| compound | symmetry | theory | result |
|---|---|---|---|
| CuAgMnSbS₄ | I-4 | MACE-MPA-0 (machine-learned potential) | volume of the unit cell 360.9 Å³; number of formula units Z 2 |
| Tl₃Cu₂Se₃ | P4mm | DFT (r2SCAN) | volume of the unit cell 196.9 Å³; number of atoms in the cell 8 |
| YbPdAl2 | Cmcm | DFT (r2SCAN) | volume of the unit cell (16 atoms) 303.7 Å³; volume per atom 18.98 Å³ |
| Al2SbP | P-4m2 | WC | volume of the unit cell 99.17 Å³; number of atoms in the cell 4; volume per atom 24.79 Å³ |
| GaAl₂BSb₄ | Pmm2 | WC | volume of the unit cell 206.6 Å³; number of formula units Z 1 |
| InGaSTe | P-3m1 | HSE06+D3(BJ) | volume of the unit cell (8 atoms) 213.3 Å³ |
| SnPtO₄ | Cmmm | DFT (r2SCAN) | volume of the unit cell 138.0 Å³; number of atoms in the cell 12 |
| CaPd₂Zn₂ | Fmmm | MACE-MPA-0 (machine-learned potential) | volume of the unit cell 386.8 Å³; number of formula units Z 4 |
| SrCaTi2SnO8 | Cm | DFT (PBEsol) | volume of the unit cell 345.2 Å³; number of formula units Z 2 |
| Bi₄GeS₇ | Cm | r2SCAN+rVV10 | volume of the unit cell 591.8 Å³; number of formula units Z 2; volume per atom 24.66 Å³ |
| Ce₄O₃N | Pm-3m | DFT (r2SCAN) | volume of the unit cell 127.6 Å³; number of formula units Z 1 |
| Ba₂SnTiO₆ | P4mm | SevenNet-0 (machine-learned potential) | volume of the unit cell (Z = 1) 140.7 Å³; volume per atom 14.07 Å³ |
| MnCu₄C₂S₂ | P-42m | r2SCAN+rVV10 | volume of the unit cell 258.8 Å³; number of formula units Z 2; volume per atom 14.38 Å³ |
| In₂Ga₂PSb₃ | P3m1 | r2SCAN0 | volume of the unit cell 232.8 Å³; number of formula units Z 1 |
| tetragonal La-1111 | - | DFT (r2SCAN) | volume of the unit cell 146.4 Å³; number of atoms in the cell 8 |
| La₂IrPdZn | P4/nmm | DFT (r2SCAN) | volume of the unit cell 240.2 Å³; number of atoms in the cell 10; volume per atom 24.02 Å³ |